Sb–Te–Se glass (11 at.% Sb, 59 at.% Te and 30 at.% Se) was studied in r2SCAN+rVV10 (remark: a learned potential made the glass), where its vibrational entropy at 300 K equals 5.98 k_B per atom and its ZPE equals 18.1 meV/atom. BaMgIn2Ge (Imm2) was studied in r2SCAN meta-GGA, where its E_above_hull equals 60 meV/atom, its E_coh equals 2.96 eV atom⁻¹, its density of states at the Fermi energy equals 0.27 per eV per atom, its unrenormalised electronic heat capacity coefficient equals 3.15 mJ/(mol K²) and its density equals 5.59 g cm⁻³. HfV2WN4 (Pmm2) was studied in PBEsol+DMFT, where its Sommerfeld coefficient equals 11.768 mJ/(mol K²). Within r2SCAN meta-GGA, InAl4P5 (I-4) is found to have a softest optical mode frequency at q = 0 (negative if unstable) of 115.5 cm-1, a linear CTE α_avg (300 K) of 3.542 10⁻⁶/K, a Grüneisen γ(300 K) of 0.566, a heat capacity at 300 K under constant pressure of 209.1 J/(mol K) and a S(298.15 K) of 222.9 J/(mol K).